{"compound": "Sc3CoAl3Si2", "space_group": "P-62m, No. 189", "method": "PBEsol+DMFT", "electronic heat capacity coefficient γ [mJ/(mol K²)]": 7.272}
{"compound": "Li2AgIrCl8", "space_group": "P-1, No. 2", "method": "r2SCAN meta-GGA", "energy above hull [meV/atom]": 24, "cohesive energy [eV/atom]": 3.03, "states at Fermi level [per eV per atom]": 0.49, "unenhanced Sommerfeld coefficient [mJ/(mol K²)]": 14.0, "density [g/cm³]": 3.61, "formation energy with spin-orbit coupling [eV/atom]": -1.077}
{"compound": "Sr4Au5Ge2", "space_group": "P2/m, No. 10", "method": "r2SCAN meta-GGA", "energy above hull [meV/atom]": 89, "cohesive energy [eV/atom]": 3.60, "states at Fermi level [per eV per atom]": 0.39, "unenhanced Sommerfeld coefficient [mJ/(mol K²)]": 10.1, "density [g/cm³]": 8.66, "formation energy with spin-orbit coupling [eV/atom]": -0.687}
{"compound": "ZrTaMn2Ir2Al2", "space_group": "P-4m2, No. 115", "method": "r2SCAN meta-GGA", "energy above hull [meV/atom]": 85, "cohesive energy [eV/atom]": 5.81, "states at Fermi level [per eV per atom]": 0.55, "unenhanced Sommerfeld coefficient [mJ/(mol K²)]": 10.32, "density [g/cm³]": 11.01, "formation energy with spin-orbit coupling [eV/atom]": -0.616}
{"compound": "Sr2RhPt", "space_group": "Amm2", "method": "r2SCAN meta-GGA", "energy above hull [meV/atom]": 76, "cohesive energy [eV/atom]": 4.21, "states at Fermi level [per eV per atom]": 0.54, "unenhanced Sommerfeld coefficient [mJ/(mol K²)]": 5.08, "density [g/cm³]": 7.08, "formation energy with spin-orbit coupling [eV/atom]": -0.514}
{"compound": "Co4GeSi", "space_group": "P4/mmm, No. 123", "method": "PBEsol+DMFT", "electronic heat capacity coefficient γ [mJ/(mol K²)]": 37.284}
{"compound": "Co2NiGa", "space_group": "F-43m, No. 216", "method": "PBEsol+DMFT", "electronic heat capacity coefficient γ [mJ/(mol K²)]": 27.164}
{"compound": "Ba2Ca3Ga2", "space_group": "C2/m, No. 12", "method": "r2SCAN meta-GGA", "energy above hull [meV/atom]": 57, "cohesive energy [eV/atom]": 2.56, "states at Fermi level [per eV per atom]": 0.27, "unenhanced Sommerfeld coefficient [mJ/(mol K²)]": 4.48, "density [g/cm³]": 3.40}
{"compound": "Ba3MnTi2O9", "space_group": "P6_3mc, No. 186", "method": "r2SCAN+U", "vibrational entropy (50 K) [J/(mol K)]": 21, "vibrational entropy (100 K) [J/(mol K)]": 80, "vibrational entropy (200 K) [J/(mol K)]": 207, "vibrational entropy (298 K) [J/(mol K)]": 315, "vibrational entropy (600 K) [J/(mol K)]": 546, "vibrational entropy (1000 K) [J/(mol K)]": 729}
{"compound": "ScMoSnN", "space_group": "P6_3mc, No. 186", "method": "PBEsol+DMFT", "electronic heat capacity coefficient γ [mJ/(mol K²)]": 3.284}
{"compound": "Rh2CuGa", "space_group": "Fm-3m", "method": "PET-OMAD-S (machine-learned potential)", "lowest optical phonon at the zone centre (negative if imaginary) [cm⁻¹]": 173.5, "mean linear thermal expansion coefficient at 300 K [10⁻⁶/K]": 11.44, "mean Grüneisen parameter at 300 K": 2.262, "heat capacity at constant pressure at 300 K [J/(mol K)]": 96.08, "entropy at 298.15 K [J/(mol K)]": 128.88}
{"compound": "Mn4Sb3", "space_group": "C2/m, No. 12", "method": "r2SCAN meta-GGA", "energy above hull [meV/atom]": 36, "cohesive energy [eV/atom]": 3.11, "states at Fermi level [per eV per atom]": 0.40, "unenhanced Sommerfeld coefficient [mJ/(mol K²)]": 6.65, "density [g/cm³]": 6.69, "formation energy with spin-orbit coupling [eV/atom]": -0.170}
{"compound": "PdInSn2", "space_group": "P21/m", "method": "r2SCAN meta-GGA", "energy above hull [meV/atom]": 135, "cohesive energy [eV/atom]": 3.45, "states at Fermi level [per eV per atom]": 0.41, "unenhanced Sommerfeld coefficient [mJ/(mol K²)]": 3.84, "density [g/cm³]": 8.32, "formation energy with spin-orbit coupling [eV/atom]": -0.189}
{"compound": "RhSb2O6", "space_group": "P42/mnm", "method": "r2SCAN meta-GGA", "energy above hull [meV/atom]": 85, "cohesive energy [eV/atom]": 4.35, "states at Fermi level [per eV per atom]": 0.21, "unenhanced Sommerfeld coefficient [mJ/(mol K²)]": 4.50, "density [g/cm³]": 6.87, "formation energy with spin-orbit coupling [eV/atom]": -1.276}
{"compound": "Zr3NiBi", "space_group": "P2_1/m, No. 11", "method": "r2SCAN meta-GGA", "energy above hull [meV/atom]": 54, "cohesive energy [eV/atom]": 5.21, "states at Fermi level [per eV per atom]": 0.60, "unenhanced Sommerfeld coefficient [mJ/(mol K²)]": 7.10, "density [g/cm³]": 8.44, "formation energy with spin-orbit coupling [eV/atom]": -0.388}
{"compound": "non-crystalline 40Nb2O5·40HfO2·20La2O3", "method": "r2SCAN+rVV10", "remark": "a learned potential made the glass", "vibrational entropy at 300 K [k_B per atom]": 2.53, "zero-point energy [meV/atom]": 66.7}
{"compound": "SrAu5", "space_group": "P6/mmm, No. 191", "method": "r2SCAN meta-GGA", "vibrational entropy (50 K) [J/(mol K)]": 69.0, "vibrational entropy (100 K) [J/(mol K)]": 148.2, "vibrational entropy (200 K) [J/(mol K)]": 243.6, "vibrational entropy (298 K) [J/(mol K)]": 302.4, "vibrational entropy (600 K) [J/(mol K)]": 405.6, "vibrational entropy (1000 K) [J/(mol K)]": 481.8}
{"compound": "Pd5Cu7", "space_group": "C2/m, No. 12", "method": "r2SCAN meta-GGA", "energy above hull [meV/atom]": 33, "cohesive energy [eV/atom]": 4.07, "states at Fermi level [per eV per atom]": 0.32, "unenhanced Sommerfeld coefficient [mJ/(mol K²)]": 8.9, "density [g/cm³]": 10.37}
{"compound": "MgAu5Zn4", "space_group": "P4/mmm, No. 123", "method": "r2SCAN meta-GGA", "energy above hull [meV/atom]": 10, "cohesive energy [eV/atom]": 2.77, "states at Fermi level [per eV per atom]": 0.23, "unenhanced Sommerfeld coefficient [mJ/(mol K²)]": 5.3, "density [g/cm³]": 13.2, "formation energy with spin-orbit coupling [eV/atom]": -0.307}
{"compound": "PtSi (platinum monosilicide)", "space_group": "P4/nmm, No. 129", "method": "PET-OMAD-S (machine-learned potential)", "entropy at 298.15 K [J/(mol K)]": 62.70}
{"compound": "AgAlSe2", "space_group": "P42/m", "method": "r2SCAN meta-GGA", "entropy at 298.15 K [J/(mol K)]": 159.28}
{"compound": "ZrGa2-type TiAl2", "method": "r2SCAN meta-GGA", "vibrational entropy (50 K) [J/(mol K)]": 1.5, "vibrational entropy (100 K) [J/(mol K)]": 11.4, "vibrational entropy (200 K) [J/(mol K)]": 40.8, "vibrational entropy (298 K) [J/(mol K)]": 65.1, "vibrational entropy (600 K) [J/(mol K)]": 113.4, "vibrational entropy (1000 K) [J/(mol K)]": 150.9}
{"compound": "Sc9C2Bi3", "space_group": "P-3m1, No. 164", "method": "r2SCAN meta-GGA", "energy above hull [meV/atom]": 40, "cohesive energy [eV/atom]": 4.81, "states at Fermi level [per eV per atom]": 0.72, "unenhanced Sommerfeld coefficient [mJ/(mol K²)]": 23.7, "density [g/cm³]": 6.15, "formation energy with spin-orbit coupling [eV/atom]": -0.622}
{"compound": "Y2CoNiGa4", "space_group": "Amm2, No. 38", "method": "r2SCAN meta-GGA", "energy above hull [meV/atom]": 43, "cohesive energy [eV/atom]": 4.22, "states at Fermi level [per eV per atom]": 0.53, "unenhanced Sommerfeld coefficient [mJ/(mol K²)]": 10.00, "density [g/cm³]": 6.94}
{"compound": "Mg2MnHfO6", "space_group": "R3, No. 146", "method": "r2SCAN+U", "vibrational entropy (50 K) [J/(mol K)]": 6, "vibrational entropy (100 K) [J/(mol K)]": 27, "vibrational entropy (200 K) [J/(mol K)]": 93, "vibrational entropy (298 K) [J/(mol K)]": 158, "vibrational entropy (600 K) [J/(mol K)]": 305, "vibrational entropy (1000 K) [J/(mol K)]": 426}
{"compound": "Ca3Pt4Si4", "space_group": "Immm, No. 71", "method": "r2SCAN meta-GGA", "energy above hull [meV/atom]": 18, "cohesive energy [eV/atom]": 5.36, "states at Fermi level [per eV per atom]": 0.38, "unenhanced Sommerfeld coefficient [mJ/(mol K²)]": 9.8, "density [g/cm³]": 7.97, "formation energy with spin-orbit coupling [eV/atom]": -1.009}
{"compound": "In3CrO6", "space_group": "R-3, No. 148", "method": "r2SCAN+U", "isochoric heat capacity (50 K) [J/(mol K)]": 25, "isochoric heat capacity (100 K) [J/(mol K)]": 73, "isochoric heat capacity (200 K) [J/(mol K)]": 152, "isochoric heat capacity (298 K) [J/(mol K)]": 193, "isochoric heat capacity (600 K) [J/(mol K)]": 233, "isochoric heat capacity (1000 K) [J/(mol K)]": 243}
{"compound": "Ba4Pt2Zn", "space_group": "Cm", "method": "r2SCAN meta-GGA", "energy above hull [meV/atom]": 80, "cohesive energy [eV/atom]": 3.58, "states at Fermi level [per eV per atom]": 0.64, "unenhanced Sommerfeld coefficient [mJ/(mol K²)]": 10.50, "density [g/cm³]": 6.50, "formation energy with spin-orbit coupling [eV/atom]": -0.546}
{"compound": "Cu7In3 with 6/28 of the Cu sublattice occupied by Fe", "method": "r2SCAN meta-GGA", "volume change on forming from the elements [%]": -8.56, "heat of formation [eV/atom]": 0.0136, "energy above competing phases [eV/atom]": 0.044}
{"compound": "TlGdTe2", "space_group": "R-3m", "method": "r2SCAN+rVV10", "vibrational entropy (50 K) [J/(mol K)]": 48.0, "vibrational entropy (100 K) [J/(mol K)]": 102.0, "vibrational entropy (200 K) [J/(mol K)]": 166.4, "vibrational entropy (298 K) [J/(mol K)]": 205.6, "vibrational entropy (600 K) [J/(mol K)]": 274.8, "vibrational entropy (1000 K) [J/(mol K)]": 325.6}
{"compound": "Ba2ZnSnS5", "space_group": "Cmc2_1, No. 36", "method": "r2SCAN+rVV10", "isochoric heat capacity (50 K) [J/(mol K)]": 68.4, "isochoric heat capacity (100 K) [J/(mol K)]": 137.7, "isochoric heat capacity (200 K) [J/(mol K)]": 193.5, "isochoric heat capacity (298 K) [J/(mol K)]": 209.7, "isochoric heat capacity (600 K) [J/(mol K)]": 220.5, "isochoric heat capacity (1000 K) [J/(mol K)]": 223.2}
{"compound": "SnMo6S8", "space_group": "R-3, No. 148", "method": "r2SCAN meta-GGA", "energy above hull [meV/atom]": 29, "cohesive energy [eV/atom]": 4.80, "states at Fermi level [per eV per atom]": 0.70, "unenhanced Sommerfeld coefficient [mJ/(mol K²)]": 24.6, "density [g/cm³]": 5.57, "formation energy with spin-orbit coupling [eV/atom]": -0.749, "observed": "Sommerfeld coefficient 105 mJ/(mol K²) (Chevrel phase)"}